Calculated properties

hybrid DFT (HSE06) predicts that CdPb3Se3Te (space group R3m) has a conventional cell volume (hexagonal axes) of 790.5 Å³ and a number of formula units Z of 3.
EAM (force field) predicts that NiFe₂ (space group Cmme) has a unit-cell volume of 139.5 Å³, a number of atoms in the cell of 12 and a volume per atom of 11.62 Å³.
MACE-MPA-0 (machine-learned potential) predicts that CuAl (space group Pm-3m) has a unit-cell volume (Z = 1) of 26.45 Å³.
DFT (r2SCAN) predicts that GaInO₃ II has a volume of the conventional unit cell of 115.8 Å³ and a number of formula units Z of 2.
rMS-RPBEl gives LuAcNa₂Te₄ (space group P2/m) a unit cell volume of 279.9 Å³ and a number of atoms in the cell of 8.
DFT (r2SCAN) predicts that Ag₆PtBa₁₂ (space group R3̄) has a unit-cell volume (hexagonal axes) of 2621 Å³, a number of atoms in the cell of 57 and a volume per atom of 45.98 Å³.
AM05 gives InCdRh (space group Imma) a volume of the conventional unit cell (Z = 4) of 248.5 Å³.
DFT (PBEsol) predicts that ZrNbWN3 (space group P-3m1) has a unit-cell volume (12 atoms) of 128.0 Å³ and a volume per atom of 10.67 Å³.
hybrid DFT (HSE06) gives VB₃ (space group C2/m) a unit cell volume of 121.3 Å³ and a number of formula units Z of 4.
DFT (PBEsol) gives Bi₄Mn₂MgCa (space group Pmm2) a volume of the conventional unit cell of 199.3 Å³ and a number of formula units Z of 1.
r2SCAN+rVV10 predicts that In₂CuAsTe₂ (space group Cc) has a volume of the conventional unit cell of 703.9 Å³ and a number of atoms in the cell of 24.
DFT (r2SCAN) predicts that AlGaZnSe₃Te (space group P1) has a conventional cell volume of 181.5 Å³ and a number of atoms in the cell of 7.
DFT (r2SCAN) predicts that Sc3GaC (space group Pm-3m) has a unit cell volume (Z = 1) of 89.10 Å³.
hybrid DFT (HSE06) predicts that MnK₂O₂ (space group Ibam) has a unit cell volume (Z = 4) of 350.2 Å³.
DFT (r2SCAN) gives Pt₃Sc₂Ca (space group P4/mmm) a unit cell volume of 112.9 Å³ and a number of atoms in the cell of 6.
hybrid DFT (HSE06) gives Al₂P (space group C2/m) a volume of the conventional unit cell of 201.6 Å³ and a number of formula units Z of 4.
r2SCANh predicts that Al₁₅InC₈S₈ (space group C2) has a cell volume of 988.2 Å³ and a number of atoms in the cell of 64.
hybrid DFT (HSE06) gives LuNaRb₂F₆ (space group P2₁/c) a cell volume (Z = 2) of 350.6 Å³.
DFT (PBEsol) gives V2CoNi3 (space group P4/mmm) a volume of the unit cell (6 atoms) of 66.44 Å³.
DFT (PBEsol) predicts that NiPdZrGe (space group F4̄3m) has a unit-cell volume of 240.9 Å³ and a number of atoms in the cell of 16.
DFT (PBEsol) gives V3Ru2Ir (space group C2/m) a volume of the unit cell (12 atoms) of 160.0 Å³.
vdW-DF-cx gives Zr10AlSi6Sn (space group P-31m) a volume of the unit cell of 337.1 Å³, a number of atoms in the cell of 18 and a volume per atom of 18.73 Å³.
DFT (PBEsol) predicts that SnPb4Ge5 (space group I-4m2) has a unit cell volume of 633.5 Å³ and a number of formula units Z of 2.
hybrid DFT (HSE06) gives Ni₂ZrHfSi₄ (space group P4mm) a unit cell volume of 119.3 Å³ and a number of formula units Z of 1.